compound, space group, functional, result
tetragonal NaI3O8, P-4, DFT (r2SCAN), rms displacement along one axis at 298 K (Na) 0.152 Å; rms displacement along one axis at 298 K (I) 0.111 Å; rms displacement along one axis at 298 K (O) 0.146 Å
orthorhombic RbPdAlF6, Pnma, DFT (r2SCAN), rms displacement along one axis at 298 K (Rb) 0.183 Å; rms displacement along one axis at 298 K (Pd) 0.089 Å; rms displacement along one axis at 298 K (Al) 0.086 Å; rms displacement along one axis at 298 K (F) 0.134 Å